Simulation summary

[GGA-PBEsol] Co3Ni4Si4 (P3m1): cell volume (11 atoms) = 121.3 Å³
[SevenNet-l3i5 (machine-learned potential)] YScO3 (P3m1): unit-cell volume = 63.38 Å³, number of atoms in the cell = 5
[HSE] Fe3Co4Ge2 (P-3m1) (remark: doubtful): unit cell volume (Z = 1) = 108.4 Å³, volume per atom = 12.05 Å³
[GGA-PBEsol] CsMgAuS2 (Cmme): volume of the unit cell = 524.7 Å³, number of formula units Z = 4
[PET-MAD-S 1.6 (machine-learned potential)] Pt2Cu3 (R-3m): cell volume V (hexagonal axes, Z = 3) = 199.7 Å³
[r²SCAN] HfN (P63/mmc): unit cell volume = 94.40 Å³, number of formula units Z = 4, volume per atom = 11.80 Å³
[revPBE0] Hf2Pt2TlSb (I-42d): unit cell volume = 519.8 Å³, number of atoms in the cell = 24
[SevenNet-0 (machine-learned potential)] GaBP2 (P3m1): cell volume = 62.51 Å³, number of atoms in the cell = 4
[MACE-MPA-0 (machine-learned potential)] Ga5AlP4As2 (Cm): volume of the conventional unit cell (24 atoms) = 520.8 Å³
[GGA-PBE] PdRu3Ge4 (Pm): volume of the unit cell = 124.8 Å³, number of formula units Z = 1
[Stillinger-Weber (force field)] ordered ZnS0.5Te0.5 (R3m): volume of the conventional unit cell (hexagonal axes) = 291.3 Å³, number of atoms in the cell = 12, volume per atom = 24.27 Å³
[r²SCAN] Mg2AuZn3 (R-3m): cell volume (hexagonal axes) = 297.9 Å³, number of atoms in the cell = 18
[DFT-LDA] SnGe6C (P3m1): unit-cell volume (Z = 1) = 166.8 Å³
[GGA-PBEsol] YGaAl2N4 (P3m1): cell volume V = 98.81 Å³, number of formula units Z = 1, volume per atom = 12.35 Å³
[GGA-PBE] omeiite (OsAs2): unit-cell volume = 104.3 Å³, number of atoms in the cell = 6, volume per atom = 17.39 Å³
[GGA-PBEsol] LiLa2AuO2Se2 (P-4m2): volume of the unit cell (8 atoms) = 148.9 Å³